DFT results

rhombohedral PtTe (0001) grown on tetragonal Si<sub>3</sub>Ge (210) [diamond structure (310)] / r2SCAN+rVV10 / shortest distance across 2.54 Å / interface dipole 0.15 eV
cubic NbN (100) grown on tetragonal BaTiO<sub>3</sub> (100) / r2SCAN+rVV10 / shortest distance across 2.06 Å / interface dipole -1.21 eV
cubic TmIn<sub>3</sub> (110) grown on tetragonal AgInTe<sub>2</sub> (110) / r2SCAN+rVV10 / shortest distance across 2.73 Å / interface dipole -0.93 eV
hexagonal Ti<sub>2</sub>AlN (0001) grown on rhombohedral TeO<sub>3</sub> (01-12) / r2SCAN+rVV10 / shortest distance across 1.96 Å / interface dipole -2.89 eV
orthorhombic CoB (110) grown on orthorhombic Ba<sub>2</sub>In<sub>2</sub>O<sub>5</sub> (100) / r2SCAN+rVV10 / shortest distance across 1.34 Å / interface dipole 1.77 eV
rhombohedral PtCoO<sub>2</sub> (11-20) grown on hexagonal BeO (11-20) / r2SCAN+rVV10 / shortest distance across 1.71 Å / interface dipole 0.183 eV
tetragonal NbGa<sub>3</sub> (001) grown on tetragonal ZnGa<sub>2</sub>Se<sub>4</sub> (100) / r2SCAN+rVV10 / shortest distance across 2.64 Å / interface dipole -1.42 eV
rhombohedral LaAlO<sub>3</sub> (01-12) grown on cubic MgSe (100) / r2SCAN+rVV10 / shortest distance across 1.96 Å
tetragonal Nb<sub>5</sub>Se<sub>4</sub> (110) grown on monoclinic AlWO<sub>4</sub> (20-1) / r2SCAN+rVV10 / shortest distance across 2.06 Å / interface dipole -1.34 eV
cubic ZrIr<sub>3</sub> (110) grown on cubic SrTiO<sub>3</sub> (100), lattice match 4 / r2SCAN+rVV10 / shortest distance across 2.04 Å / interface dipole 0.410 eV
cubic Na (100) grown on tetragonal TaP (001) / r2SCAN+rVV10 / shortest distance across 3.11 Å / contact potential -1.85 eV
Fm-3m Cu(100) on Pm-3m PbTiO3(100) / r2SCAN+rVV10 / shortest distance across 2.05 Å / interface dipole 0.709 eV
hexagonal MoN (10-10) grown on tetragonal ZrO<sub>2</sub> (001) / r2SCAN+rVV10 / shortest distance across 1.99 Å
cubic NdMg<sub>2</sub> (100) grown on tetragonal ZrSiO<sub>4</sub> (110) / r2SCAN+rVV10 / shortest distance across 2.00 Å / interface dipole -0.97 eV
tetragonal Ti<sub>3</sub>Ge (110) grown on monoclinic ScNbO<sub>4</sub> (010) / r2SCAN+rVV10 / shortest distance across 1.88 Å / interface dipole 0.01 eV
TaN (10-11) (P-6m2) grown on orthorhombic CuSbS<sub>2</sub> (001) / r2SCAN+rVV10 / shortest distance across 2.40 Å / interface dipole -1.05 eV
cubic PtIn<sub>2</sub> (110) grown on orthorhombic GeF<sub>2</sub> (011) / r2SCAN+rVV10 / shortest distance across 2.42 Å / interface dipole 0.0585 eV
P-6m2 MoP(0001) on P63mc AlN(11-20), fit 2 / r2SCAN+rVV10 / shortest distance across 2.23 Å / interface dipole 0.468 eV
hexagonal Cd (0001) grown on cubic Cu<sub>2</sub>O (111) / r2SCAN+rVV10 / shortest distance across 2.32 Å / interface dipole -0.462 eV
cubic Pt (100) grown on tetragonal AlInAs<sub>2</sub> (001) [zincblende (100)] / r2SCAN+rVV10 / shortest distance across 2.43 Å / interface dipole 1.80 eV
orthorhombic ZrSi<sub>2</sub> (010) grown on cubic BAs (110) / r2SCAN+rVV10 / shortest distance across 2.30 Å / interface dipole -1.79 eV
Fm-3m BaF2(110) on Cmcm La3TaO7(001) / r2SCAN+rVV10 / shortest distance across 2.04 Å
cubic RuAl (110) grown on orthorhombic SrN<sub>6</sub> (011) / r2SCAN+rVV10 / shortest distance across 1.88 Å / interface dipole 0.43 eV
Pm-3m NiAl(110) on Pnma Sr2Sn(001) / r2SCAN+rVV10 / shortest distance across 2.68 Å / interface dipole 2.27 eV